Computed values

r2SCAN+rVV10 predicts that CuTe<sub>2</sub>Se<sub>2</sub> in No. 15 has a Fermi-level density of states of 0.38 per eV per atom.

r2SCAN+rVV10 predicts that PdAu2Bi2Sb2 in C2/m has a Fermi-level density of states of 0.39 per eV per atom.

r2SCAN meta-GGA predicts that SrRh2InGe in P4/nmm has a Fermi-level density of states of 0.40 per eV per atom.

r2SCAN meta-GGA gives Fe<sub>2</sub>MnGe in No. 216 a Fermi-level density of states of 0.57 per eV per atom.

r2SCAN+rVV10 predicts that Sc<sub>4</sub>PBr<sub>6</sub> in No. 55 has a Fermi-level density of states of 0.23 per eV per atom.

r2SCAN meta-GGA predicts that Ba<sub>2</sub>AuZn<sub>6</sub>Ga in No. 12 has a Fermi-level density of states of 0.40 per eV per atom.

r2SCAN meta-GGA predicts that MgMn<sub>6</sub>As<sub>4</sub> in No. 187 has a Fermi-level density of states of 0.50 per eV per atom.

r2SCAN meta-GGA predicts that Mg<sub>2</sub>Au<sub>9</sub>Zn<sub>3</sub> in No. 21 has a Fermi-level density of states of 0.27 per eV per atom.

r2SCAN meta-GGA predicts that Y<sub>2</sub>Pd<sub>3</sub>Al<sub>5</sub> in No. 72 has a Fermi-level density of states of 0.39 per eV per atom.

r2SCAN+rVV10 predicts that AuSbTe in P21/c has a Fermi-level density of states of 0.018 per eV per atom.

r2SCAN meta-GGA gives NbNiIr in No. 194 a Fermi-level density of states of 0.21 per eV per atom.

r2SCAN meta-GGA predicts that Mg<sub>6</sub>AuBi<sub>2</sub> in No. 189 has a Fermi-level density of states of 0.18 per eV per atom.

r2SCAN meta-GGA gives Ag<sub>2</sub>MnSe<sub>3</sub> in No. 15 a Fermi-level density of states of 0.37 per eV per atom.

r2SCAN meta-GGA gives Zr2BiP in P63/mmc a Fermi-level density of states of 0.26 per eV per atom.

r2SCAN meta-GGA predicts that LaHfCu in P4/nmm has a Fermi-level density of states of 0.88 per eV per atom.

r2SCAN meta-GGA predicts that Ba2Pd5Sn3 in Ibam has a Fermi-level density of states of 0.49 per eV per atom.

r2SCAN meta-GGA gives La2Y4Ge3O2 in I4/mmm a Fermi-level density of states of 0.44 per eV per atom.

r2SCAN meta-GGA predicts that Ag4Zn3Ga4 in Pmmm has a Fermi-level density of states of 0.29 per eV per atom.

r2SCAN meta-GGA predicts that FeCuSn<sub>4</sub> in No. 140 has a Fermi-level density of states of 0.29 per eV per atom.

r2SCAN+rVV10 predicts that BaPd<sub>2</sub>P in No. 141 has a Fermi-level density of states of 0.30 per eV per atom.

r2SCAN meta-GGA gives Mg2RuZn6 in C2/m a Fermi-level density of states of 0.28 per eV per atom.

r2SCAN meta-GGA gives KAg2IrF8 in P2/m a Fermi-level density of states of 0.13 per eV per atom.

r2SCAN meta-GGA predicts that RbCo2As2 in I4/mmm has a Fermi-level density of states of 0.36 per eV per atom.

r2SCAN meta-GGA predicts that CoRh<sub>5</sub>Ir<sub>6</sub> in No. 71 has a Fermi-level density of states of 1.03 per eV per atom.

r2SCAN meta-GGA gives Y4Ni2InGe4 in C2/m a Fermi-level density of states of 0.30 per eV per atom.

r2SCAN+U predicts that MgV<sub>6</sub>O<sub>15</sub> in No. 8 has a Fermi-level density of states of 0.048 per eV per atom.

r2SCAN meta-GGA predicts that Mg3WRh4 in I4/mmm has a Fermi-level density of states of 0.22 per eV per atom.

r2SCAN meta-GGA gives Ag<sub>2</sub>Au in No. 63 a Fermi-level density of states of 0.27 per eV per atom.

r2SCAN meta-GGA gives VFePdPt in No. 119 a Fermi-level density of states of 0.63 per eV per atom.

r2SCAN meta-GGA predicts that Ca<sub>2</sub>Ir<sub>2</sub>Pt in No. 71 has a Fermi-level density of states of 0.39 per eV per atom.

r2SCAN+U gives PrNiO<sub>3</sub> perovskite in No. 62 a Fermi-level density of states of 0.12 per eV per atom.

r2SCAN meta-GGA predicts that CuMnCr<sub>4</sub>S<sub>8</sub> in No. 216 has a Fermi-level density of states of 0.34 per eV per atom.